Crystal; Space group; Theory; Net moment [μB per atom]
Zr₂CO; I4₁/amd; r2SCAN meta-GGA; 0.00